[r²SCAN+rVV10] CsNaNpBr6 in P-31c: conventional cell volume (Z = 2) = 739.4 Å³, volume per atom = 41.08 Å³